Formula & Space group & Method & Result \\
\hline
anhydrous lithium hydroxide & P4/nmm & B3LYP & conventional cell volume (6 atoms) 59.58 Å³ \\
Co$_2$NiCu & I4/mmm & SevenNet-l3i5 (machine-learned potential) & unit-cell volume (Z = 2) 88.82 Å³ \\
In$_3$Ga$_2$P$_2$As$_3$ & Imm2 & DFT-PBEsol & cell volume V (20 atoms) 495.0 Å³ \\
La3InC & Pm-3m & DFT-HSE06 & volume of the conventional unit cell 145.5 Å³; number of formula units Z 1 \\
NaCl-type gallium monoarsenide & - & MACE-MPA-0 (machine-learned potential) & unit cell volume 151.6 Å³; number of formula units Z 4 \\
La2CoGaSb & P4/mmm & DFT-PBEsol & unit-cell volume (5 atoms) 123.0 Å³ \\
CoTi & Pm-3m & DFT-PBEsol & unit-cell volume (2 atoms) 25.27 Å³ \\
Mg2CdZn5Te8 & R3m & DFT-PBE & volume of the unit cell (hexagonal axes) 1514 Å³; number of formula units Z 3; volume per atom 31.55 Å³ \\
gallium orthotantalate & C2/m & DFT-r2SCAN & unit cell volume (Z = 4) 298.3 Å³ \\
BeZnCdTe$_3$ & Cc & DFT-PBEsol & volume of the conventional unit cell (Z = 4) 660.6 Å³ \\
NaAuSrSe$_2$ & P2/c & OFR2 & unit-cell volume 265.9 Å³; number of formula units Z 2 \\
Mo$_4$FeB$_3$ & I4/mcm & DFT-r2SCAN & unit cell volume (32 atoms) 356.2 Å³ \\
Cd$_5$Hg$_2$Se$_2$Te$_5$ & R3m & DFT-PBEsol & unit cell volume (hexagonal axes) 1369 Å³; number of atoms in the cell 42; volume per atom 32.60 Å³ \\
NbZrTaO$_6$ & P3m1 & DFT-PBE & unit cell volume (9 atoms) 96.50 Å³; volume per atom 10.72 Å³ \\
platinous sulfide & P4$_2$/m & r²SCAN+rVV10 & volume of the conventional unit cell (16 atoms) 272.3 Å³ \\
WRu$_2$Zn & P4/mmm & HSE12 & unit cell volume (Z = 1) 56.28 Å³ \\
MnCoIr$_2$ & I$\bar{4}$m2 & DFT-r2SCAN & unit cell volume 105.4 Å³; number of formula units Z 2; volume per atom 13.18 Å³ \\
KScTi$_2$O$_6$ & C2/c & DFT-HSE06 & unit cell volume 635.4 Å³; number of atoms in the cell 40; volume per atom 15.88 Å³ \\
Ag5BiO5 & C2/m & DFT-r2SCAN & volume of the unit cell 320.6 Å³; number of atoms in the cell 22 \\
BeZn$_3$S$_4$ & P$\bar{4}$3m & DFT-r2SCAN & unit cell volume 145.5 Å³; number of formula units Z 1; volume per atom 18.18 Å³ \\
magnesium chromate(VI) & C2/m & DFT-HSE06 & unit cell volume 594.7 Å³; number of atoms in the cell 48 \\
LiRuF$_6$ & P312 & DFT-r2SCAN & volume of the conventional unit cell 94.30 Å³; number of atoms in the cell 8 \\
Sc$_2$AgAl & Fm$\bar{3}$m & SevenNet-l3i5 (machine-learned potential) & cell volume (16 atoms) 326.1 Å³ \\
Ag$_2$InO$_4$ & I4$_1$/a & DFT-PBEsol & unit cell volume 332.7 Å³; number of atoms in the cell 28; volume per atom 11.88 Å³ \\
GeBi$_2$Te$_4$ & R3m & rVV10 & unit cell volume (hexagonal axes, 21 atoms) 716.6 Å³; volume per atom 34.12 Å³ \\
MgZn$_2$S$_3$ & I$\bar{4}$m2 & DFT-PBEsol & cell volume (Z = 2) 242.8 Å³; volume per atom 20.23 Å³ \\
Co2CrAl & Fm-3m & DFT-r2SCAN & cell volume V (16 atoms) 181.8 Å³ \\
Mo2O3S3 & C2/m & DFT-PBEsol & cell volume V 297.2 Å³; number of formula units Z 2 \\
ZnP2N4 & I-4 & DFT-r2SCAN & conventional cell volume 147.0 Å³; number of atoms in the cell 14 \\
BaZrTeO6 & P312 & DFT-r2SCAN & volume of the conventional unit cell (Z = 1) 145.9 Å³ \\
monoclinic Ag2 Al1 Te4 Zn1 & C2, no. 5 & DFT-PBEsol & unit cell volume (16 atoms) 469.7 Å³ \\
ZnCo2O4 & Fd-3m & r²SCAN+U & cell volume V (Z = 8) 525.3 Å³; volume per atom 9.380 Å³ \\